1. cubic Sc4AuAl12 (space group Im-3m): r2SCAN meta-GGA Im ε_inter at ħω = 3 eV 17, Im ε_inter at ħω = 5 eV 10
2. rhombohedral Sc4PdAu2Zn (space group R-3m): r2SCAN meta-GGA Im ε_inter at ħω = 3 eV 7.5, Im ε_inter at ħω = 5 eV 9.0
3. tetragonal Co2Pt3Zn (space group P4/mmm): r2SCAN meta-GGA Im ε_inter at ħω = 3 eV 16, Im ε_inter at ħω = 5 eV 6.4
4. La2TiRh3As4 (space group P-4m2): r2SCAN meta-GGA Im ε_inter at ħω = 3 eV 12, Im ε_inter at ħω = 5 eV 9.7